[r²SCAN] lead magnesium fluoride Pb₂MgF₆ in I4/mmm, #139: volume of the conventional unit cell = 241.9 Å³, number of formula units Z = 2
[GGA-PBE] antifluorite Mg2Sn in Fm-3m: unit-cell volume (12 atoms) = 317.8 Å³